Computed values

r2SCAN+rVV10 gives KLi2Sb [#59] a G of 13 GPa and a Young's modulus of 31 GPa. r2SCAN with HSE06 band edges predicts that a Si substitutional on Al in CuZn2AlSe4 [#121] (remark: further charges may be stable) has a ZPL for capture of a valence-band hole (initial charge state -1) of 2.00 eV, a lattice relaxation energy for hole capture by the -1 charge state of 0.93 eV, a photoluminescence peak energy for radiative recombination of a valence-band hole with the defect in charge state -1 of 1.07 eV and a luminescence band width at 300 K for capture of a hole by the defect with charge -1 of 0.52 eV.